Within r2SCAN+rVV10, a-La10.9Te24.3O64.9 (remark: a learned potential made the glass; this method failed its lab check; its conductivities tend to be low) is found to have a Allen-Feldman thermal conductivity at 300 K of 0.487 W/(m K) and a thermal diffusivity at 300 K of 0.245 mm²/s.

a-Ti18.6Si9.4Ta4.6O67.4 was studied in r2SCAN+rVV10 (remark: a learned potential made the glass; this method failed its lab check; its conductivities tend to be low), where its Allen-Feldman thermal conductivity at 300 K equals 0.895 W/(m K) and its thermal diffusivity at 300 K equals 0.407 mm²/s.

Within r2SCAN+rVV10, a-Ti20.6Nb7.9La4.3O67.3 (remark: a learned potential made the glass; this method failed its lab check; its conductivities tend to be low) is found to have a Allen-Feldman thermal conductivity at 300 K of 0.955 W/(m K) and a thermal diffusivity at 300 K of 0.392 mm²/s.

amorphous germanium-tellurium-selenium (26 at.% Ge, 50 at.% Te and 24 at.% Se) was studied in r2SCAN+rVV10 (remark: a learned potential made the glass; this method failed its lab check; its conductivities tend to be low), where its Allen-Feldman thermal conductivity at 300 K equals 0.125 W/(m K) and its thermal diffusivity at 300 K equals 0.106 mm²/s.

amorphous phosphorus-tellurium-selenium (5 at.% P, 49 at.% Te and 46 at.% Se) was studied in r2SCAN+rVV10 (remark: a learned potential made the glass; this method failed its lab check; its conductivities tend to be low), where its Allen-Feldman thermal conductivity at 300 K equals 0.135 W/(m K) and its thermal diffusivity at 300 K equals 0.111 mm²/s.

a-Hf26.2La6.5Si1.7O65.6 was studied in r2SCAN+rVV10 (remark: a learned potential made the glass; this method failed its lab check; its conductivities tend to be low), where its Allen-Feldman thermal conductivity at 300 K equals 0.806 W/(m K) and its thermal diffusivity at 300 K equals 0.327 mm²/s.

amorphous Zr51La26Ti12Si11 oxide was studied in r2SCAN+rVV10 (remark: a learned potential made the glass; this method failed its lab check; its conductivities tend to be low), where its Allen-Feldman thermal conductivity at 300 K equals 0.829 W/(m K) and its thermal diffusivity at 300 K equals 0.359 mm²/s.